| Compound | Symmetry | Functional | Mean Bader atomic volume of titanium [Å³] | Mean Bader atomic volume of tantalum [Å³] | Mean Bader atomic volume of carbon [Å³] | Mean Bader atomic volume of sulfur [Å³] |
|---|---|---|---|---|---|---|
| monoclinic TiTa₆C₃S₆ | C2/m, no. 12 | r²SCAN | 10.3 | 11.6 | 11.8 | 22.2 |